Computed values

## LaGaO3 [Pm-3m]
DFT (PBEsol) results
cell volume V (Z = 1): 57.79 Å³
volume per atom: 11.56 Å³

## K4H4Te3S [P1]
PET-MAD-S 1.6+D3(BJ) (machine-learned potential) results
cell volume V (12 atoms): 318.6 Å³

## Zr3Ti3Ge2Si [P-62m]
OFR2 results
cell volume V (9 atoms): 158.9 Å³

## MgCdO2 [Pmmn]
r2SCAN meta-GGA results
cell volume V: 90.08 Å³
number of formula units Z: 2
volume per atom: 11.26 Å³

## BaSrRh2Co2As4 [C222]
DFT-LDA results
cell volume V (20 atoms): 376.3 Å³

## Bi2In2Te2Se3 [R-3m]
optB86b-vdW results
cell volume V (hexagonal axes): 852.4 Å³
number of atoms in the cell: 27
volume per atom: 31.57 Å³

## AlBN2 [P3m1]
AM05 results
cell volume V (Z = 1): 32.92 Å³

## KOH·2H2O [I4mm]
r²SCAN+rVV10 results
cell volume V: 155.2 Å³
number of formula units Z: 2